According to RPBE, the SnFe5(0001) surface (space group No. 164) has a ΔE_ads(COOH) at the RPBE level of -0.45 eV, a ΔE_ads(HCOO) at the RPBE level of -1.21 eV and a RPBE adsorption energy difference (COOH minus HCOO) of 0.758 eV.